At the PET-OMAD-S (machine-learned potential) level, Mg4SiGe3P2As6 in P1 shows a cell volume of 377.4 Å³ and a number of formula units Z of 1.
According to PBEsol, Cu(HSO4)2 in P21/c has a cell volume (26 atoms) of 292.2 Å³ and a volume per atom of 11.24 Å³.
According to PBE, Si2O3(SO4) in C2 has a volume of the unit cell (Z = 2) of 307.0 Å³.
At the r²SCAN level, LaRhAl in Pnma shows a cell volume (Z = 8) of 503.5 Å³ and a volume per atom of 20.98 Å³.
According to PET-OMAD-S (machine-learned potential), Na2PdC2 in P-3m1 has a unit cell volume (5 atoms) of 90.09 Å³.
According to PBEsol, Y2Pd12BiSb in I4/mmm has a volume of the conventional unit cell of 526.8 Å³ and a number of formula units Z of 2.
At the PBEsol level, Ga3Al3N2As4 in P3m1 shows a conventional cell volume of 221.8 Å³, a number of formula units Z of 1 and a volume per atom of 18.48 Å³.
At the PET-MAD-S 1.6 (machine-learned potential) level, ordered Ga0.6Al0.4P0.6As0.4 in Imm2 shows a unit cell volume (20 atoms) of 426.6 Å³.
At the PET-OMAD-S (machine-learned potential) level, SrAgGe3 in Fmm2 shows a unit cell volume (20 atoms) of 428.6 Å³ and a volume per atom of 21.43 Å³.
At the PBEsol level, SrCa3Y2Hf8Zn3Te6 in I4/mmm shows a conventional cell volume (Z = 4) of 2315 Å³ and a volume per atom of 25.16 Å³.
At the r²SCAN level, Ni2CuSi2 in P21/m shows a cell volume V of 116.0 Å³ and a number of atoms in the cell of 10.
At the r²SCAN level, Sr7Co2O10 in Imm2 shows a cell volume V of 565.1 Å³ and a number of formula units Z of 2.
At the r²SCAN level, Ni6Be5Zn3 in P4/mmm shows a cell volume V (Z = 1) of 137.8 Å³.
At the PBEsol level, Sc2InN in P63/mmc shows a volume of the conventional unit cell of 133.8 Å³ and a number of atoms in the cell of 8.
At the PET-OMat-S (machine-learned potential) level, TiCo4Al3 in P4/mmm shows a unit cell volume of 96.00 Å³, a number of formula units Z of 1 and a volume per atom of 12.00 Å³.
At the PBEsol level, PtGe2 in Pnnm shows a conventional cell volume (Z = 2) of 104.7 Å³.
According to r²SCAN, Ce4FeCo3Si4 in P-42m has a unit cell volume (12 atoms) of 222.7 Å³.
According to r2SCAN+rVV10, RuSnPb in Ima2 has a volume of the conventional unit cell (Z = 4) of 244.7 Å³ and a volume per atom of 20.39 Å³.
According to PBE+D3(BJ), BiSbTe3 in P2/m has a unit cell volume (10 atoms) of 326.3 Å³ and a volume per atom of 32.63 Å³.
At the r2SCAN+U level, Ga2Mo3O12 in P2/c shows a volume of the conventional unit cell of 376.7 Å³ and a number of atoms in the cell of 34.
At the PET-MAD-S 1.6 (machine-learned potential) level, MgCd3Zn2S6 in P3m1 shows a unit-cell volume of 275.5 Å³ and a number of formula units Z of 1.
According to r²SCAN, KAlGe in P4/nmm has a cell volume V of 152.5 Å³ and a number of formula units Z of 2.
At the r²SCAN level, Nb5Ru4B in I4/mmm shows a unit cell volume of 306.4 Å³ and a number of atoms in the cell of 20.
At the r²SCAN level, ScHfRhCu in F-43m shows a unit cell volume of 270.7 Å³ and a number of formula units Z of 4.
According to MACE-MPA-0 (machine-learned potential), NaScZr2O6 in Fm-3m has a conventional cell volume of 569.2 Å³ and a number of formula units Z of 4.
According to HSE06, KBaHgBi in F-43m has a unit cell volume of 602.7 Å³, a number of formula units Z of 4 and a volume per atom of 37.67 Å³.
At the PBEsol level, SrZnRuO4 in I4mm shows a volume of the conventional unit cell of 174.2 Å³ and a number of formula units Z of 2.
At the PET-OMAD-S (machine-learned potential) level, ZrRhSb in F-43m shows a volume of the unit cell of 243.9 Å³ and a number of formula units Z of 4.
At the MACE-MPA-0+D3(BJ) (machine-learned potential) level, ordered Cd0.5Zn0.5Se0.5Te0.5 in R3m shows a unit cell volume (hexagonal axes, 12 atoms) of 344.1 Å³ and a volume per atom of 28.67 Å³.
At the r2SCAN+rVV10 level, LiZnInN2 in P-4m2 shows a cell volume of 59.35 Å³ and a number of atoms in the cell of 5.
At the PBEsol level, wurtzite GaP in P63mc shows a unit cell volume of 82.45 Å³, a number of formula units Z of 2 and a volume per atom of 20.61 Å³.
At the SevenNet-l3i5+D3(BJ) (machine-learned potential) level, Al3NP2 in P3m1 shows a unit cell volume (Z = 1) of 97.33 Å³ and a volume per atom of 16.22 Å³.